At the DFT (r2SCAN) level, La3Pt2Ga9 intermetallic in Immm, orthorhombic shows a volume-normalised absorption cross-section of a small spherical particle in water over 400–700 nm of 14 μm²/μm³ and a volume-normalised absorption cross-section of a small spherical particle in water over 700–1350 nm of 4.0 μm²/μm³.
At the hybrid DFT (HSE06) level, the (1 0 0) facet of Zr2PdAl2 intermetallic in P4/mbm, tetragonal (16.2 Å thick) shows a vacuum work function of 3.4 eV.
At the PBEsol + spin-orbit coupling level, Sc2MgIr4Ga intermetallic in P4/mmm, tetragonal shows a phonon energy at which the cumulative resistivity at 77 K reaches 50% of its total of 13 meV.
At the DFT (r2SCAN) level, the (1 0 -1) facet of Ca4Nb2O9 (calcium niobium oxide) in P21/c, monoclinic (outermost layer O, subsurface CaO2, from the bulk band edges) shows a surface ionization potential of 7.0 eV.